{"formula": "AlB2-type magnesium diboride", "sg": "P6/mmm, no. 191", "case": "(101̄1)-oriented surface, B termination above Mg", "xc": "DFT-r2SCAN", "work function [eV]": 3.56}
{"formula": "monoclinic Fe₅Pt₄Pd", "sg": "P2/m, no. 10", "case": "(110)-oriented surface, 6.9 Å thick film", "xc": "DFT-PBEsol", "work function [eV]": 4.83}